Within r2SCAN+rVV10, Ba$_{10}$As$_{4}$O$_{3}$ in #139 is found to have a plasma frequency ω$_{p}$ of 2.17 eV, a v$_{F}$,rms of 3.49 ×10⁵ m/s, a ρλ of 39.2 ×10⁻¹⁶ Ω m², a plasma frequency along the direction where it is lowest of 1.06 eV, a maximum plasma energy ħω_p of 2.54 eV and a resistivity–mean free path product along the best axis of 28.8 ×10⁻¹⁶ Ω m².

In$_{8}$Bi$_{3}$ in #12 was studied in r2SCAN+rVV10, where its plasma frequency ω$_{p}$ equals 6.77 eV, its v$_{F}$,rms equals 10.3 ×10⁵ m/s, its ρλ equals 11.8 ×10⁻¹⁶ Ω m², its plasma frequency along the direction where it is lowest equals 6.60 eV, its maximum plasma energy ħω_p equals 7.02 eV and its resistivity–mean free path product along the best axis equals 11.3 ×10⁻¹⁶ Ω m².

Within r²SCAN, Ti$_{6}$TaIn$_{3}$ in #11 is found to have a plasma frequency ω$_{p}$ of 1.54 eV, a v$_{F}$,rms of 1.77 ×10⁵ m/s, a ρλ of 39.7 ×10⁻¹⁶ Ω m², a plasma frequency along the direction where it is lowest of 1.23 eV, a maximum plasma energy ħω_p of 1.75 eV and a resistivity–mean free path product along the best axis of 32.5 ×10⁻¹⁶ Ω m².

Within r²SCAN, Sc$_{3}$Ni$_{7}$Zn$_{2}$ in #166 is found to have a plasma frequency ω$_{p}$ of 2.81 eV, a v$_{F}$,rms of 2.82 ×10⁵ m/s, a ρλ of 18.5 ×10⁻¹⁶ Ω m², a plasma frequency along the direction where it is lowest of 2.43 eV, a maximum plasma energy ħω_p of 3.44 eV and a resistivity–mean free path product along the best axis of 13.2 ×10⁻¹⁶ Ω m².

Ba$_{4}$Cu in #87 was studied in r²SCAN, where its plasma frequency ω$_{p}$ equals 1.74 eV, its v$_{F}$,rms equals 2.55 ×10⁵ m/s, its ρλ equals 45.0 ×10⁻¹⁶ Ω m², its plasma frequency along the direction where it is lowest equals 1.28 eV, its maximum plasma energy ħω_p equals 2.41 eV and its resistivity–mean free path product along the best axis equals 25.4 ×10⁻¹⁶ Ω m².

Rh$_{7}$Ga in #225 was studied in r²SCAN, where its plasma frequency ω$_{p}$ equals 7.47 eV, its v$_{F}$,rms equals 5.54 ×10⁵ m/s and its ρλ equals 5.15 ×10⁻¹⁶ Ω m².

FePt4ZnGa2 in P4/mmm was studied in r²SCAN, where its plasma frequency ω$_{p}$ equals 5.35 eV, its v$_{F}$,rms equals 7.73 ×10⁵ m/s, its ρλ equals 13.9 ×10⁻¹⁶ Ω m², its plasma frequency along the direction where it is lowest equals 2.93 eV, its maximum plasma energy ħω_p equals 6.21 eV and its resistivity–mean free path product along the best axis equals 10.6 ×10⁻¹⁶ Ω m².

Pd$_{3}$CuZn$_{4}$ in #123 was studied in r²SCAN, where its plasma frequency ω$_{p}$ equals 6.89 eV, its v$_{F}$,rms equals 9.87 ×10⁵ m/s, its ρλ equals 10.9 ×10⁻¹⁶ Ω m², its plasma frequency along the direction where it is lowest equals 6.67 eV, its maximum plasma energy ħω_p equals 7.31 eV and its resistivity–mean free path product along the best axis equals 10.3 ×10⁻¹⁶ Ω m².

UGa$_{2}$ in #191 was studied in r²SCAN, where its plasma frequency ω$_{p}$ equals 2.11 eV, its v$_{F}$,rms equals 2.22 ×10⁵ m/s, its ρλ equals 30.1 ×10⁻¹⁶ Ω m², its plasma frequency along the direction where it is lowest equals 1.99 eV, its maximum plasma energy ħω_p equals 2.16 eV and its resistivity–mean free path product along the best axis equals 27.8 ×10⁻¹⁶ Ω m².

LaY$_{3}$Rh$_{4}$ in #166 was studied in r²SCAN, where its plasma frequency ω$_{p}$ equals 3.86 eV, its v$_{F}$,rms equals 4.43 ×10⁵ m/s, its ρλ equals 16.3 ×10⁻¹⁶ Ω m², its plasma frequency along the direction where it is lowest equals 3.78 eV, its maximum plasma energy ħω_p equals 3.90 eV and its resistivity–mean free path product along the best axis equals 16.1 ×10⁻¹⁶ Ω m².

Mg$_{2}$Pt$_{4}$Al$_{3}$ in #64 was studied in r²SCAN, where its plasma frequency ω$_{p}$ equals 4.23 eV, its v$_{F}$,rms equals 5.95 ×10⁵ m/s, its ρλ equals 17.6 ×10⁻¹⁶ Ω m², its plasma frequency along the direction where it is lowest equals 3.75 eV, its maximum plasma energy ħω_p equals 5.00 eV and its resistivity–mean free path product along the best axis equals 13.2 ×10⁻¹⁶ Ω m².

Pd$_{6}$AuAl$_{2}$ in #69 was studied in r²SCAN, where its plasma frequency ω$_{p}$ equals 6.10 eV, its v$_{F}$,rms equals 8.01 ×10⁵ m/s, its ρλ equals 11.2 ×10⁻¹⁶ Ω m², its plasma frequency along the direction where it is lowest equals 5.74 eV, its maximum plasma energy ħω_p equals 6.49 eV and its resistivity–mean free path product along the best axis equals 10.3 ×10⁻¹⁶ Ω m².